First-principles data

MACE-MPA-0 (machine-learned potential) run on EuZn2CSe (space group P3m1) finished: cell volume = 89.50 Å³, number of formula units Z = 1
r²SCAN+rVV10 run on Cs4Te3Se (space group Pbam) finished: unit-cell volume = 1344 Å³, number of formula units Z = 4, volume per atom = 42.00 Å³
PBEsol run on Si7C (space group P-43m) finished: volume of the unit cell (Z = 1) = 137.5 Å³
PBE run on cubic Mg2Si finished: conventional cell volume = 257.9 Å³, number of atoms in the cell = 12